Calculated properties

With r2SCAN+rVV10 shifted to the HSE06 gap, we obtain for I5 Nb1 (space group P-1, #2) a theoretical excess of the optical onset over the energy gap of 0.12 eV, a threshold energy for direct absorption of 10 per micrometer of 1.56 eV, a 589 nm absorption coefficient due to k-conserving transitions of 47 per μm and a limiting efficiency of a 0.5-micrometre-thick solar cell based on the direct absorption spectrum of 29.4 %.

Calculations on Zr2PdPtSn2 (space group Pm) with r2SCAN shifted to the HSE06 gap yield a theoretical excess of the optical onset over the energy gap of 0.76 eV, a threshold energy for direct absorption of 10 per micrometer of 1.88 eV, a 589 nm absorption coefficient due to k-conserving transitions of 29 per μm and a limiting efficiency of a 0.5-micrometre-thick solar cell based on the direct absorption spectrum of 13.8 %.